Calculated properties

crystal, space group, case, theory, remark, result
Pd5BaGe3, Cmcm, -, r2SCAN, -, E_f -0.6 eV per atom
Ca2Ta2O7, C2/m, "N on O's site, site 2c at 0 0 0.5", HSE06, further charges may be stable, (+2/+3) charge transition level above the VBM 0.01 eV; (+2/+3) charge transition level below the CBM 6.24 eV; (0/+2) charge transition level above the VBM 1.84 eV; (0/+2) charge transition level below the CBM 4.41 eV; (-1/0) charge transition level above the VBM 2.31 eV; (-1/0) charge transition level below the CBM 3.94 eV